* InTiF5 in Immm, #71, n-type carriers: HSE06 + SOC Seebeck coefficient at 900 K and a carrier concentration of 1e+18 cm⁻³ -840 μV/K, Seebeck coefficient at 900 K and a carrier concentration of 1e+19 cm⁻³ -641 μV/K, Seebeck coefficient at 900 K and a carrier concentration of 1e+20 cm⁻³ -443 μV/K, Seebeck coefficient at 900 K and a carrier concentration of 1e+21 cm⁻³ -245 μV/K